[r2SCAN with spin–orbit coupling] H2LiNO3S [No. 29]: energy separation of the spin-split valence bands = 0.00 meV, conduction band spin-splitting energy = 0.00 meV
[the study of doping limits (r2SCAN, against HSE06's band edges)] ordered Sc0.5Al0.5N [No. 33]: n-type Fermi-level pinning position below the conduction band edge = -0.25 eV, p-type doping limit relative to the valence band maximum = 0.60 eV